Calculated properties

WHfCSi [R3m] by DFT (PBEsol) → cell volume (hexagonal axes, 12 atoms) 167.9 Å³
WGaI6 [F-43m] by PET-MAD-S 1.6 (machine-learned potential) → unit cell volume (32 atoms) 1326 Å³
IrPdSrGe$_2$ [I$\bar{4}$m2] by HSEsol+SOC → cell volume (10 atoms) 187.2 Å³
Th$_2$Se$_3$S$_3$ [Pm] by rVV10 → volume of the conventional unit cell 224.6 Å³, number of atoms in the cell 8
NH4Cl [P-43m] by rev-vdW-DF2 → unit cell volume (Z = 1) 55.74 Å³
TiPb$_2$O$_3$ [I4mm] by r2SCAN+U+rVV10 → conventional cell volume (156 atoms) 2498 Å³
Cd$_3$MgS$_2$Se$_2$ [R$\bar{3}$m] by DFT (r2SCAN) → unit cell volume (hexagonal axes) 503.6 Å³, number of atoms in the cell 24, volume per atom 20.98 Å³
Pb$_2$HfCaO$_6$ [F$\bar{4}$3m] by SCAN → cell volume 571.1 Å³, number of formula units Z 4
In$_3$Co$_2$Zr$_3$ [P$\bar{6}$2m] by PET-OMat-S (machine-learned potential) → unit cell volume 152.7 Å³, number of formula units Z 1
Y$_4$Te$_3$SeS$_3$ [C2] by DFT (PBEsol) → cell volume 598.3 Å³, number of formula units Z 2, volume per atom 27.20 Å³
PdLi$_2$F$_6$ [P4$_2$/mnm] by DFT (r2SCAN) → conventional cell volume (Z = 2) 191.9 Å³
ThNa$_2$F$_6$ [P$\bar{6}$2m] by DFT (r2SCAN) → unit-cell volume (9 atoms) 117.1 Å³
Rb2Mg2Te3 [Pnma] by r2SCAN+rVV10 → cell volume (28 atoms) 1021 Å³
GeSiO4 [P21] by DFT (PBEsol) → unit cell volume 175.1 Å³, number of formula units Z 2, volume per atom 14.59 Å³
Y4BSeS2 [Cmmm] by hybrid DFT (HSE06) → unit cell volume (16 atoms) 342.7 Å³, volume per atom 21.42 Å³
In2AlSbAs2 [P-3m1] by PET-OMAD-S (machine-learned potential) → cell volume V 135.6 Å³, number of atoms in the cell 6, volume per atom 22.60 Å³
hexagonal GdCo3Ge2 [No. 189] by PBE+U → volume of the conventional unit cell (Z = 3) 270.7 Å³
MoW [Cmmm] by DFT-LDA → unit-cell volume 60.70 Å³, number of formula units Z 2
LiMnO$_4$ (lithium permanganate) [Cmcm] by hybrid DFT (HSE06) → conventional cell volume 299.6 Å³, number of atoms in the cell 24, volume per atom 12.48 Å³
orthorhombic tin monosulfide [Pnma] by hybrid DFT (HSE06) → cell volume V (Z = 4) 201.1 Å³
LaI$_2$ (lanthanum diiodide) [P$\bar{3}$m1] by r2SCAN+rVV10 → cell volume 119.6 Å³, number of formula units Z 1
MoTi$_4$B$_2$ [P2/m] by DFT (r2SCAN) → unit cell volume 91.56 Å³, number of formula units Z 1
La3Pt2N3P2 [I4/mmm] by hybrid DFT (HSE06) → unit-cell volume (Z = 2) 339.3 Å³, volume per atom 16.97 Å³
NaKSbOF$_5$ [P42$_1$2] by DFT (r2SCAN) → unit cell volume 295.2 Å³, number of atoms in the cell 18